{"formula": "CsMnS3", "sg": "P-1", "xc": "r²SCAN+rVV10", "energy above hull [meV/atom]": 61, "cohesive energy [eV/atom]": 3.63, "states at Fermi level [per eV per atom]": 0.30, "unenhanced Sommerfeld coefficient [mJ/(mol K²)]": 3.50, "density [g/cm³]": 3.48}